Crystal & Symmetry & Method & Result \\
\hline
Mn-Fe-Rh compound MnFe2Rh3 & P-3m1 & r2SCAN & unit-cell volume (Z = 1) 82.20 Å³; volume per atom 13.70 Å³ \\
Al3SbP2 & I-4m2 & r2SCAN+rVV10 & unit-cell volume (Z = 2) 276.1 Å³ \\
cerium aluminum vanadium oxide (Ce2AlVO6) & P21/c & r2SCAN+U & unit-cell volume 228.4 Å³; number of atoms in the cell 20 \\
potassium thallium oxide (KTlO2) & Fd-3m & PET-OMat-S (machine-learned potential) & unit-cell volume (32 atoms) 924.1 Å³ \\
Fr2Mg2(SO4)3 & P213 & HSE06 & unit-cell volume (76 atoms) 1088 Å³; volume per atom 14.32 Å³ \\
PdSe2Br2 & C2/m & r2SCAN+rVV10 & unit-cell volume 245.4 Å³; number of atoms in the cell 10; volume per atom 24.54 Å³ \\
Mo3S3I & R-3 & r2SCAN & unit-cell volume (hexagonal axes) 877.4 Å³; number of formula units Z 6; volume per atom 20.89 Å³ \\
NaCaAlIrO6 & P4/n & r2SCANh & unit-cell volume 209.4 Å³; number of atoms in the cell 20 \\